DFT results

NiPd4O5 (Ama2) | r2SCAN+U | ρ_calc: 7.70 g/cm³ | decomposition energy ΔEd (compound minus competing phases): 30 meV/atom
SrFeN2 (P-1) | r2SCAN | ρ_calc: 4.96 g/cm³ | decomposition energy ΔEd (compound minus competing phases): 36 meV/atom | cohesion energy: 4.58 eV atom⁻¹